Calculated properties

## Sr2AgAu2 [P4/mbm]
DFT (r2SCAN) results
remark: elastically unstable
11 component of the elastic stiffness tensor in Voigt notation: 36.6 GPa
12 component of the elastic stiffness tensor in Voigt notation: 58.4 GPa
13 component of the elastic stiffness tensor in Voigt notation: 36.9 GPa
33 component of the elastic stiffness tensor in Voigt notation: 74.0 GPa
44 component of the elastic stiffness tensor in Voigt notation: 25.6 GPa
66 component of the elastic stiffness tensor in Voigt notation: 20.7 GPa

## Cu2O [#63]
DFT (r2SCAN) results
remark: elastically unstable
11 component of the elastic stiffness tensor in Voigt notation: 292 GPa
12 component of the elastic stiffness tensor in Voigt notation: 55.4 GPa
13 component of the elastic stiffness tensor in Voigt notation: 54.4 GPa
22 component of the elastic stiffness tensor in Voigt notation: 68.5 GPa
23 component of the elastic stiffness tensor in Voigt notation: 57.8 GPa
33 component of the elastic stiffness tensor in Voigt notation: 69.5 GPa

## Ca3Al2Sb4 [C2/c]
r²SCAN+rVV10 results
11 component of the elastic stiffness tensor in Voigt notation: 85.2 GPa
12 component of the elastic stiffness tensor in Voigt notation: 23.9 GPa
13 component of the elastic stiffness tensor in Voigt notation: 27.7 GPa
22 component of the elastic stiffness tensor in Voigt notation: 100 GPa
23 component of the elastic stiffness tensor in Voigt notation: 24.6 GPa
33 component of the elastic stiffness tensor in Voigt notation: 57.7 GPa

## K2Tl2PtO6 [C2/m]
DFT (r2SCAN) results
44 component of the elastic stiffness tensor in Voigt notation: 15.5 GPa
55 component of the elastic stiffness tensor in Voigt notation: 23.3 GPa
66 component of the elastic stiffness tensor in Voigt notation: 48.7 GPa
15 component of the elastic stiffness tensor in Voigt notation: -5.7 GPa
25 component of the elastic stiffness tensor in Voigt notation: -0.9 GPa
35 component of the elastic stiffness tensor in Voigt notation: -6.6 GPa